Computed values

r2SCAN with HSE06 band edges gives Fe at an interstitial site (Feᵢ) in rhombohedral BaTiO₃ a transition level (+4/+3) below Ec of 3.07 eV, a triple donor level (+3/+2) above Ev of 2.49 eV, a triple donor level (+3/+2) below Ec of 1.47 eV, a double donor level (+2/+1) above Ev of 3.07 eV and a double donor level (+2/+1) below Ec of 0.89 eV.
HSE06 gives Br5 Ca1 K1 Mn1 (space group C2/c) a maximum absolute site-projected moment within Mn spheres of 4.43 μ_B.
HSE06 + spin-orbit coupling gives CB electrons in As1 Se2 (space group C2) an absolute Seebeck coefficient S(T = 600 K) at doping level N = 1e+18 cm⁻³ of -653 uV/K, an absolute Seebeck coefficient S(T = 600 K) at doping level N = 1e+19 cm⁻³ of -455 uV/K, an absolute Seebeck coefficient S(T = 600 K) at doping level N = 1e+20 cm⁻³ of -261 uV/K and an absolute Seebeck coefficient S(T = 600 K) at doping level N = 1e+21 cm⁻³ of -100 uV/K.
r2SCAN gives Al3 Au8 Zn2 (space group Cmmm) a principal component of the electric field gradient at the zinc site of 3.31 ×10²¹ V/m², an electric field gradient asymmetry η at the zinc nucleus of 0.36, a magnitude of e²qQ/h at the Zn site of 9.77 MHz and a highest zero-field quadrupole resonance frequency of the Zn nuclei of 2.86 MHz.
r2SCAN predicts that Al1 La2 O1 Sc1 (space group P4/mmm) (remark: metallic, and in good metals electrons carry most of the heat) has a Pugh's ductility index (B/G) of 2.00, a longitudinal sound velocity of 4.79 km/s, a transverse acoustic velocity of 2.63 km/s, an average acoustic velocity of 2.93 km/s, a T_Debye of 307 K and a minimum phonon thermal conductivity of 0.69 W/(m K).
r2SCAN+rVV10 predicts that Pm3̄m LaAlO₃(110) covered by Pm3̄m Ti₃AlN(100) has a shortest nearest-neighbor distance across the interface of 1.80 Å and an interface dipole potential step ΔV of 0.94 eV.
HSE06 gives Al replacing Mg (Al_Mg) in Cd1 Hg1 Mg2 Se4 (space group I4̄2m) a donor level (+1/0) above Ev of 1.96 eV and a donor level (+1/0) below Ec of 0.02 eV.
r2SCAN predicts that BaSnZnSb2 (space group Cmc21) (at 1 GPa) has a lowest q = 0 optical phonon frequency ν_opt (minus sign if imaginary) of 46.17 cm^-1.
r2SCAN predicts that B3 Co1 Fe1 (space group Cmcm) has a compression modulus of 237 GPa.
r2SCAN shifted to the HSE06 gap gives Bi1 F6 In1 Zn1 (space group P312) a direct absorption onset at α = 1 μm⁻¹ of 4.50 eV, a calculated absorption edge offset above Eg of 0.13 eV, a direct absorption onset at α = 10 μm⁻¹ of 4.58 eV, a coefficient of direct absorption for 589 nm light of 0.00 per μm and an ideal solar cell efficiency η (thickness L = 0.5 μm, direct absorption) of 0.0 %.
r2SCAN+rVV10 predicts that a-Ta₀.₈₉Y₀.₁₁O₂.₃₉ (remark: a learned potential made the glass; this method failed its lab check; its conductivities tend to be low) has a thermal conductivity at 600 K from Allen-Feldman theory of 0.825 W/(m K).
r2SCAN+rVV10 with HSE06 band edges gives P replacing As (P_As) in As14 Ba3 (space group P2₁/c) (site 4e at 0.34 0.72 0.72, in the growth that favours it most) (remark: further charges may be stable) a defect formation energy at the valence band maximum (q = +2) of 0.21 eV and a defect formation energy at the valence band maximum (q = 0) of 0.05 eV.
r2SCAN + spin-orbit coupling predicts that B1 Co1 Mo1 (space group Pnma) (remark: The undoped crystal's own electrons and holes change the coefficient by 10 μV/K or more up to 10²¹ per cm³ at 300 K, up to 10²¹ at 600 K and up to 10²¹ at 900 K, and the second set's often at heavier doping and lower temperature too. Those values hang on the overlap, and on giving electrons and holes the same relaxation time. r2SCAN can close a real gap. HSE06 gives these bands no gap) has an intrinsic c-axis conductivity normalised by the relaxation time τ at 300 K of 64 ×10¹⁸ per Ω m s, an intrinsic c-axis conductivity normalised by the relaxation time τ at 600 K of 70 ×10¹⁸ per Ω m s and an intrinsic c-axis conductivity normalised by the relaxation time τ at 900 K of 78 ×10¹⁸ per Ω m s.
r2SCAN predicts that Ag4 La5 Sn1 (space group P4/mmm) has a d(log moment)/d(log volume) of 0.13 and a bulk modulus B of 54.1 GPa.
r2SCAN+rVV10 shifted to the HSE06 gap gives Cl6 Mg1 Na1 Sn1 (space group P3̄1c) a RI (long-wavelength limit) of 1.85, a high-frequency dielectric constant ε∞ of 3.42, a refractive index at 589 nm of 1.91, a Δn (long-wavelength limit) of 0.042, a birefringence at a wavelength of 589 nm of 0.049 and a direct absorption onset at α = 1 μm⁻¹ of 3.40 eV.
r2SCAN predicts that TaMn2SiC2 (space group P63/mmc) has an E_form of -0.2 eV per atom.
r2SCAN predicts that Ni1 Pt2 Rh1 (space group P4/mmm) has a real part of the dielectric function at 633 nm of -20 and an ε″(633 nm) of 27.
r2SCAN+rVV10 gives C₂₂H₂₀F₁₂HgN₄P₂ (space group P1̄) a conduction-band effective mass along a of 1.5 m_e.
r2SCAN gives Bi1 Rh7 (space group Fm3̄m) an E_form of 0.0 eV per atom.
SevenNet-0 (machine-learned potential) gives LaGd2SnO (space group P4/mmm) (remark: not the ground state) a mean atomic volume of 24 Å³ per atom.
r2SCAN gives Al1 Sn2 Zr6 (space group P6̄2m) an imaginary part of the interband dielectric function at 3 eV of 15 and an imaginary part of the interband dielectric function at 5 eV of 7.0.
r2SCAN+U gives CuNiP2O7 (space group C2) (at 300 K) a cubic-to-harmonic force ratio in percent at classical thermal displacements of 13 and a Wigner coherence term as a percentage of total κL of 30.
r2SCAN + spin-orbit coupling gives holes in Al4(P2S6)3 (space group C2) a maximum power factor divided by relaxation time at 300 K of 15 ×10¹⁰ W/(m K² s), a maximum power factor divided by relaxation time at 600 K of 25 ×10¹⁰ W/(m K² s) and a maximum power factor divided by relaxation time at 900 K of 27 ×10¹⁰ W/(m K² s).
r2SCAN+rVV10 with HSE06 band edges predicts that the Fm3̄m Ir(100)/Pbca PdS₂(001) interface (remark: this method failed a lab check: a barrier's change between two metals on one substrate) has an n-type SBH of 0.312 eV and a p-type SBH of 0.593 eV.